1. Ce1 Cl5 Sc1 (P2_1/m): r2SCAN+U shifted to the HSE06 gap theoretical absorption onset relative to the band gap 0.15 eV, direct absorption edge (α = 10 μm⁻¹) 1.04 eV, ideal solar cell efficiency η (thickness L = 0.5 μm, direct absorption) 25.0 %
2. YAuGeTe3 (P21/m): r2SCAN+rVV10 shifted to the HSE06 gap theoretical absorption onset relative to the band gap 0.18 eV, direct absorption edge (α = 10 μm⁻¹) 1.70 eV, coefficient of direct absorption for 589 nm light 32 per μm, ideal solar cell efficiency η (thickness L = 0.5 μm, direct absorption) 24.1 %
3. Ba2 Np1 O6 U1 (P-1): r2SCAN+U shifted to the HSE06 gap theoretical absorption onset relative to the band gap 0.36 eV, coefficient of direct absorption for 589 nm light 0.16 per μm, ideal solar cell efficiency η (thickness L = 0.5 μm, direct absorption) 14.5 %
4. Ag1 Sc1 Se4 Zr1 (Imma): r2SCAN+rVV10 shifted to the HSE06 gap theoretical absorption onset relative to the band gap 0.13 eV, direct absorption edge (α = 10 μm⁻¹) 2.23 eV, coefficient of direct absorption for 589 nm light 7.0 per μm, ideal solar cell efficiency η (thickness L = 0.5 μm, direct absorption) 26.2 %
5. Cu3 Fe1 Na4 O8 (R-3m): r2SCAN+U shifted to the HSE06 gap theoretical absorption onset relative to the band gap 0.66 eV, direct absorption edge (α = 10 μm⁻¹) 2.85 eV, coefficient of direct absorption for 589 nm light 0.00 per μm, ideal solar cell efficiency η (thickness L = 0.5 μm, direct absorption) 10.9 %
6. Cl6 Li1 Os1 Tl1 (P-31c): r2SCAN+rVV10 shifted to the HSE06 gap theoretical absorption onset relative to the band gap 0.02 eV, direct absorption edge (α = 10 μm⁻¹) 1.61 eV, coefficient of direct absorption for 589 nm light 12 per μm, ideal solar cell efficiency η (thickness L = 0.5 μm, direct absorption) 21.8 %
7. Pa1 Rb5 Se5 (C2/m): r2SCAN+rVV10 shifted to the HSE06 gap theoretical absorption onset relative to the band gap 0.02 eV, direct absorption edge (α = 10 μm⁻¹) 2.67 eV, coefficient of direct absorption for 589 nm light 0.00 per μm, ideal solar cell efficiency η (thickness L = 0.5 μm, direct absorption) 10.0 %
8. Ga2SeO6 (P42/mnm): r2SCAN shifted to the HSE06 gap theoretical absorption onset relative to the band gap 0.77 eV, direct absorption edge (α = 10 μm⁻¹) 4.51 eV, coefficient of direct absorption for 589 nm light 0.00 per μm, ideal solar cell efficiency η (thickness L = 0.5 μm, direct absorption) 3.1 %
9. K3AmF8 (I4/mmm): r2SCAN shifted to the HSE06 gap theoretical absorption onset relative to the band gap 0.72 eV, direct absorption edge (α = 10 μm⁻¹) 3.45 eV, coefficient of direct absorption for 589 nm light 0.00 per μm, ideal solar cell efficiency η (thickness L = 0.5 μm, direct absorption) 3.1 %
10. Br6 K1 Mo1 Na1 (P-31c): r2SCAN+U+rVV10 shifted to the HSE06 gap theoretical absorption onset relative to the band gap 0.23 eV, direct absorption edge (α = 10 μm⁻¹) 1.52 eV, coefficient of direct absorption for 589 nm light 5.5 per μm, ideal solar cell efficiency η (thickness L = 0.5 μm, direct absorption) 25.6 %
11. Fe1 O9 Rh2 Sr4 (P321): r2SCAN+U shifted to the HSE06 gap theoretical absorption onset relative to the band gap 0.01 eV, direct absorption edge (α = 10 μm⁻¹) 1.94 eV, ideal solar cell efficiency η (thickness L = 0.5 μm, direct absorption) 30.1 %
12. RbTlNiBr6 (P312): r2SCAN+U+rVV10 shifted to the HSE06 gap theoretical absorption onset relative to the band gap 0.20 eV, direct absorption edge (α = 10 μm⁻¹) 3.08 eV, coefficient of direct absorption for 589 nm light 0.00 per μm, ideal solar cell efficiency η (thickness L = 0.5 μm, direct absorption) 7.2 %
13. In1 Nb4 Se4 Te4 (R3m): r2SCAN+rVV10 shifted to the HSE06 gap theoretical absorption onset relative to the band gap 0.12 eV, direct absorption edge (α = 10 μm⁻¹) 1.43 eV, coefficient of direct absorption for 589 nm light 17 per μm, ideal solar cell efficiency η (thickness L = 0.5 μm, direct absorption) 27.4 %
14. Ce1 N4 Sr2 Th1 (P2/m): r2SCAN shifted to the HSE06 gap theoretical absorption onset relative to the band gap 0.17 eV, direct absorption edge (α = 10 μm⁻¹) 2.34 eV, coefficient of direct absorption for 589 nm light 3.4 per μm, ideal solar cell efficiency η (thickness L = 0.5 μm, direct absorption) 22.2 %
15. Br17 Nb6 Rb3 S1 (C2/c): r2SCAN+rVV10 shifted to the HSE06 gap theoretical absorption onset relative to the band gap 0.02 eV, direct absorption edge (α = 10 μm⁻¹) 0.88 eV, coefficient of direct absorption for 589 nm light 2.6 per μm, ideal solar cell efficiency η (thickness L = 0.5 μm, direct absorption) 22.3 %
16. Mn1 P2 S8 (P-1): r2SCAN+rVV10 shifted to the HSE06 gap theoretical absorption onset relative to the band gap 0.06 eV, direct absorption edge (α = 10 μm⁻¹) 1.67 eV, coefficient of direct absorption for 589 nm light 19 per μm, ideal solar cell efficiency η (thickness L = 0.5 μm, direct absorption) 29.2 %
17. BaSr2SnSe4 (Imma): r2SCAN+rVV10 shifted to the HSE06 gap theoretical absorption onset relative to the band gap 0.07 eV, direct absorption edge (α = 10 μm⁻¹) 3.13 eV, coefficient of direct absorption for 589 nm light 0.00 per μm, ideal solar cell efficiency η (thickness L = 0.5 μm, direct absorption) 11.6 %
18. bismuth(III) telluride (Pnma): r2SCAN shifted to the HSE06 gap + SOC theoretical absorption onset relative to the band gap 0.02 eV, direct absorption edge (α = 10 μm⁻¹) 0.82 eV, coefficient of direct absorption for 589 nm light 72 per μm, ideal solar cell efficiency η (thickness L = 0.5 μm, direct absorption) 11.5 %
19. Bi1 O3 Pb1 Rb1 (P2_1/m): r2SCAN shifted to the HSE06 gap theoretical absorption onset relative to the band gap 0.70 eV, direct absorption edge (α = 10 μm⁻¹) 3.94 eV, coefficient of direct absorption for 589 nm light 0.00 per μm, ideal solar cell efficiency η (thickness L = 0.5 μm, direct absorption) 2.5 %
20. C1 S1 Y2 (P6_3/mmc): r2SCAN shifted to the HSE06 gap theoretical absorption onset relative to the band gap 0.31 eV, direct absorption edge (α = 10 μm⁻¹) 1.21 eV, coefficient of direct absorption for 589 nm light 19 per μm, ideal solar cell efficiency η (thickness L = 0.5 μm, direct absorption) 17.8 %
21. Ag2 K1 P1 S4 (I-42m): r2SCAN shifted to the HSE06 gap theoretical absorption onset relative to the band gap 1.16 eV, direct absorption edge (α = 10 μm⁻¹) 3.81 eV, coefficient of direct absorption for 589 nm light 0.00 per μm, ideal solar cell efficiency η (thickness L = 0.5 μm, direct absorption) 1.3 %
22. Cs3 Ho1 Sb2 (Ibam): r2SCAN+rVV10 shifted to the HSE06 gap (remark: 4f levels left out) theoretical absorption onset relative to the band gap 0.37 eV, direct absorption edge (α = 10 μm⁻¹) 2.26 eV, coefficient of direct absorption for 589 nm light 4.4 per μm, ideal solar cell efficiency η (thickness L = 0.5 μm, direct absorption) 20.1 %
23. Ga1 S3 Te1 (P2_1/c): r2SCAN+rVV10 shifted to the HSE06 gap theoretical absorption onset relative to the band gap 0.02 eV, direct absorption edge (α = 10 μm⁻¹) 0.69 eV, ideal solar cell efficiency η (thickness L = 0.5 μm, direct absorption) 22.3 %
24. Bi2CuUS6 (R3): r2SCAN+rVV10 shifted to the HSE06 gap theoretical absorption onset relative to the band gap 0.24 eV, direct absorption edge (α = 10 μm⁻¹) 2.24 eV, coefficient of direct absorption for 589 nm light 0.00 per μm, ideal solar cell efficiency η (thickness L = 0.5 μm, direct absorption) 16.9 %